First-principles data

LDA predicts that tetragonal Rh5Fe (P4/mmm, tetragonal) (at 15 GPa) (remark: not the ground state) has a net magnetic moment μ of 0.24 Bohr magnetons per atom.

r²SCAN+rVV10 predicts that a cubic Ba3SnO(110)/rhombohedral ZnSnF6(01-12) junction (remark: this method failed a lab check: work of separation) has a work per unit area to separate the interface into two free surfaces of 1.91 J/m².

r²SCAN gives a (100) slab of orthorhombic perovskite LaTmO3 (remark: on (100), next to La, O and Tm) a dissociation barrier of adsorbed H2 (r2SCAN) of 0.19 eV, a DFT-r2SCAN reaction barrier for H2 dissociation starting from the free molecule and clean surface of 0.031 eV, an energy of dissociatively adsorbed H2 with adjacent fragments, using the r²SCAN functional of -0.52 eV and a H2 dissociation TS energy (r2SCAN) of 0.03 eV.

r²SCAN+rVV10 predicts that monoclinic LiTl3Se2 (C2/m, monoclinic) has a mean atomic volume of 29.0 Å^3/atom.